{"formula": "CaGdPTe", "sg": "R3m", "xc": "PBEsol", "ΔEf [eV per atom]": -1.55}
{"formula": "Ca3Al2P4", "sg": "C2/c", "case": "V_P defect, site 8f at 0.16 0.09 0.94", "xc": "HSE06", "charge-state transition level (3+/2+) referenced to the VBM [eV]": 0.09, "charge-state transition level (3+/2+) under the CBM [eV]": 1.84, "charge-state transition level (2+/+) referenced to the VBM [eV]": 0.14, "charge-state transition level (2+/+) under the CBM [eV]": 1.79, "charge-state transition level (+/0) referenced to the VBM [eV]": 1.46, "charge-state transition level (+/0) under the CBM [eV]": 0.47}
{"formula": "Pr3ReO7", "sg": "Cmcm", "xc": "r2SCAN", "hole effective mass along the c axis [m_0]": 1.7, "mh* along a [m_0]": 7.1, "hole eff. mass (b direction) [m_0]": 11}
{"formula": "ScNiIn2", "sg": "I4/mmm", "xc": "r2SCAN", "In 5p PDOS per atom integrated over occupied states": 2.2, "mean energy of the filled indium 5p states measured from the Fermi level [eV]": -3.19}
{"formula": "TaSn3S8", "sg": "P-3m1", "xc": "r2SCAN+rVV10", "DOS within ~0.4 eV of EF [states/eV per atom]": 0.172}
{"formula": "BaLa2IrO6(O2)", "sg": "P2/m", "xc": "r2SCAN", "V/N [A^3/atom]": 13.7}
{"formula": "Ba2AgAu2", "sg": "C2/m", "xc": "r2SCAN", "K0 [GPa]": 34}
{"formula": "HfRuIr2", "sg": "P4/mmm", "xc": "r2SCAN", "DOS(EF) (with SOC) [per eV per atom]": 0.99, "spin-orbit-corrected cohesive energy E_coh [eV per atom]": 6.88}